Simulation summary

Tl3AsSeS2 in Cm
functional: DFT (LDA)
volume of the unit cell: 356.4 Å³
number of atoms in the cell: 14
volume per atom: 25.46 Å³

LiCoPd$_2$Be$_2$ in No. 123
functional: DFT (r2SCAN)
unit cell volume (6 atoms): 65.58 Å³